DFT results

Tl2PdSnSe4 [I4/mcm], element: Tl by r2SCAN+rVV10, harmonic, at constant volume → r2SCAN harmonic phonon heat capacity at 298 K 192.8 J/(mol K)
Cs2TeI6 [Fm-3m] by r2SCAN+rVV10, harmonic, at constant volume → r2SCAN harmonic phonon heat capacity at 298 K 222.3 J/(mol K)
LiVN2 [Pna21] by r2SCAN, harmonic, at constant volume → r2SCAN harmonic phonon heat capacity at 298 K 69.6 J/(mol K)
orthorhombic Rh1 Ru1 Sb2 [Pmc2₁], element: Sb by r2SCAN+rVV10, harmonic, at constant volume → r2SCAN harmonic phonon heat capacity at 298 K 94.4 J/(mol K)
AuCu3-type YSn₃ [Pm-3m], at: R by r2SCAN, harmonic, at constant volume → r2SCAN harmonic phonon heat capacity at 298 K 98.0 J/(mol K)
trigonal As2 Ga2 Mg1 S4 [P-3m1] by r2SCAN+rVV10, harmonic, at constant volume → r2SCAN harmonic phonon heat capacity at 298 K 200.7 J/(mol K)